| Compound | Symmetry | Case | Theory | Remark | Computed electronic band gap [eV] |
|---|---|---|---|---|---|
| InAlO3 | P21/m | - | HSE | - | 4.2 |
| Ir<sub>5</sub>Sc<sub>4</sub>Ti | P4/mmm, #123 | (110) facet, slab thickness = 6.5 Å | HSEsol | - | 0.0 |
| Co<sub>4</sub>Ga<sub>3</sub>Ru | P4/mmm, #123 | - | DFT-LDA | - | 0.0 |
| BGaNP | P3m1, #156 | - | vdW-DF-cx | - | 0.5 |
| Ni<sub>2</sub>Pt | P1, #1 | - | r²SCAN | - | 0.0 |
| Pd2GeO6 | C2/m | - | r2SCAN+rVV10 | - | 1.5 |
| Ca<sub>3</sub>Cu<sub>2</sub>Ni | Pnma, #62 | - | r²SCAN | - | 0.0 |
| HfInMnS<sub>3</sub> | Cmcm, #63 | - | HSE | - | 0.0 |
| GdRb<sub>2</sub>S<sub>4</sub>Sc | P-3m1, #164 | - | HSE | - | 3.0 |
| Nb<sub>2</sub>Ru<sub>3</sub>V | Pmma, #51 | - | r²SCAN | - | 0.0 |
| PdIr2Si2 | P-3m1 | - | HSE | - | 0.0 |
| Nd<sub>10</sub>OSe<sub>14</sub> | I4<sub>1</sub>/acd, #142 | - | optB88-vdW | 4f levels left out | 1.4 |
| Nb<sub>2</sub>Ni<sub>2</sub>Y | I4/mmm, #139 | - | PBEsol+DMFT | - | 0.0 |
| Ag<sub>2</sub>IrMg<sub>6</sub> | P-3m1, #164 | - | HSE | - | 0.0 |
| C<sub>5</sub>MoSi<sub>3</sub>V | P3m1, #156 | cell parameters taken from TaMoSi<sub>3</sub>C<sub>5</sub> | SCAN+rVV10 | - | 0.0 |
| CuN<sub>4</sub>Ti<sub>6</sub> | R-3m, #166 | - | HSE | - | 0.0 |